Simulation summary

- Cd4OS3 (space group Pmn21): DFT-PBEsol unit cell volume 357.9 Å³, number of formula units Z 2
- InAlPSb (space group P-4m2): DFT-PBEsol unit cell volume 216.1 Å³, number of atoms in the cell 8
- chalcopyrite AgInS2 (space group I-42d): r2SCAN+rVV10 unit cell volume 388.0 Å³, number of atoms in the cell 16
- Sc2GeTe (space group Cmcm): DFT-r2SCAN unit cell volume (Z = 4) 357.0 Å³